Task: estimate the r2SCAN with HSE06 band edges result for v$_{O}$ in Hf$_3$GeO$_8$ [P-43m] (at (0.7, 0.7, 0.7), Wyckoff 4e, for the growth condition that minimizes the defect's E$_f$) (remark: further charges may be stable).
Answer: defect formation energy at mid-gap 1.67 eV

Q: What does dielectric-dependent PBE0 give for Si covered by a-Al$_{0.9}$Ho$_{0.1}$O$_{1.5}$ (remark: a learned potential made the glass; this method failed its lab check; 4f levels left out)?
A: The calculated E$_g$ of the dielectric is 7.108 eV.

Task: estimate the rev-vdW-DF2 result for Sr$_2$Pd [Fm-3m].
Answer: calculated band gap 0.0 eV

Q: What does r2SCAN give for ZrTi7Co5 [Imm2]?
A: The closest Ti–Co contact distance is 2.46 Å, the shortest Co–Co distance is 2.50 Å and the closest Zr–Ti contact distance is 2.85 Å.

Task: estimate the r2SCAN result for La$_2$PtCu [Pmc2$_1$] (remark: metallic, and in good metals electrons carry most of the heat).
Answer: bulk-to-shear modulus ratio 4.36, P-wave velocity V$_P$ 3.22 km/s, shear-wave speed c$_s$ 1.35 km/s, Debye-averaged speed of sound 1.53 km/s, Debye temperature 155 K and amorphous limit of the lattice thermal conductivity 0.38 W/(m K)

Task: estimate the r2SCAN result for Mg$_2$CdHg$_5$Se$_2$Te$_6$ [P1].
Answer: mean interatomic distance between mercury and its 4 nearest neighbouring atoms 2.804 Å

Task: estimate the LDA result for Cu7Zn9 [Pm-3m].
Answer: rigidity modulus 34 GPa and elastic modulus 95 GPa

Task: estimate the r2SCAN result for BiAuO$_2$ [C2/m].
Answer: hole effective mass at 13° from the normal to the bc plane 1.2 m₀, hole effective mass along the b axis 2.0 m₀ and hole effective mass at 13 degrees from the crystallographic c direction 8.7 m₀

Q: What does r2SCAN with HSE06 band edges give for O vacancy in Ag2O3 [Fdd2] (site 16b at 0.02 0.33 0.12, in equilibrium with the phases into which the crystal would decompose) (remark: further charges may be stable)?
A: The defect formation energy at mid-gap is 0.39 eV.

Task: estimate the r2SCAN+rVV10 shifted to the HSE06 gap result for CaHfBr6 [P-31m].
Answer: ordinary index n$_o$ at 589 nm (E ⊥ c) 1.92 and RI at 589 nm (along c) 1.99

Q: What does r2SCAN give for Y$_2$Pt$_2$Ga$_3$ [C2/m]?
A: The CIELAB lightness L* is 77, the CIELAB a* is 4, the yellowness (b*) is 4 and the metric chroma C*$_{ab}$ is 5.

Q: What does r2SCAN+rVV10 give for Cs$_4$Au$_2$BiSb [Amm2]?
A: The mean force-constant self-term for Cs is 23 N/m, the mean force-constant self-term for Au is 71 N/m, the mean force-constant self-term for Bi is 86 N/m and the mean force-constant self-term for Sb is 92 N/m.